{"compound": "ordered Mg₀.₂Zn₀.₈S", "space_group": "#156", "method": "r2SCAN, quasi-harmonic to first order", "thermodynamic Gruneisen parameter γ_th at T = 300 K from the r2SCAN meta-GGA": 0.69, "constant-volume thermal pressure coefficient at 300 K from the r2SCAN functional [MPa/K]": 1.27}